r2SCAN+U predicts that Na2FeSnF6 (P1) has an electron effective mass mn* (density of states) of 0.54 m_e, a CB effective density of states at 300 K of 9.9e+18 cm⁻³, an energy difference from the first conduction band to the next with the same spin of 2.19 eV, an energy distance to the bottom of the conduction band of opposite spin of 0.14 eV, a mh of 28 m_e and a hole density-of-states effective mass of 14 m_e.
r2SCAN+rVV10 predicts that C13H13N3O6 (P-1) has an electron effective mass mn* (density of states) of 6.7 m_e, a CB effective density of states at 300 K of 4.4e+20 cm⁻³, an energy distance from the lowest conduction band to the next of 0.06 eV, a mh of 26 m_e, a hole density-of-states effective mass of 14 m_e and a NV (300 K) of 1.4e+21 cm⁻³.
r²SCAN gives KTaSiO5 (C2/c) an electron effective mass mn* (density of states) of 3.8 m_e, a CB effective density of states at 300 K of 1.9e+20 cm⁻³, an energy distance from the lowest conduction band to the next of 0.27 eV, a mh of 3.3 m_e, a hole density-of-states effective mass of 4.9 m_e and a NV (300 K) of 2.7e+20 cm⁻³.
r²SCAN predicts that In6PoO12 (R-3) has an electron effective mass mn* (density of states) of 0.21 m_e, a CB effective density of states at 300 K of 2.3e+18 cm⁻³, an energy distance from the lowest conduction band to the next of 2.97 eV, a mh of 13 m_e, a hole density-of-states effective mass of 29 m_e and a NV (300 K) of 3.8e+21 cm⁻³.
r²SCAN gives BaTiRuO6 (P312) an electron effective mass mn* (density of states) of 8.5 m_e, a CB effective density of states at 300 K of 6.2e+20 cm⁻³, an energy difference from the first conduction band to the next with the same spin of 0.46 eV, a mh of 3.4 m_e, a hole density-of-states effective mass of 5.9 m_e and a NV (300 K) of 3.6e+20 cm⁻³.
r2SCAN+rVV10 gives In2Sn2Se5 (C2/m) an electron effective mass mn* (density of states) of 0.74 m_e, a CB effective density of states at 300 K of 1.6e+19 cm⁻³, an energy distance from the lowest conduction band to the next of 0.48 eV, a mh of 0.72 m_e, a hole density-of-states effective mass of 1.6 m_e and a NV (300 K) of 5.2e+19 cm⁻³.
r²SCAN gives PbBrF (P4/nmm) an electron effective mass mn* (density of states) of 0.42 m_e, a CB effective density of states at 300 K of 6.8e+18 cm⁻³, an energy distance from the lowest conduction band to the next of 1.54 eV, a mh of 1.1 m_e, a hole density-of-states effective mass of 1.1 m_e and a NV (300 K) of 2.9e+19 cm⁻³.
r²SCAN predicts that AgAuF3 (P21/c) has an electron effective mass mn* (density of states) of 1.9 m_e, a CB effective density of states at 300 K of 6.4e+19 cm⁻³, an energy distance from the lowest conduction band to the next of 0.13 eV, a mh of 15 m_e, a hole density-of-states effective mass of 20 m_e and a NV (300 K) of 2.2e+21 cm⁻³.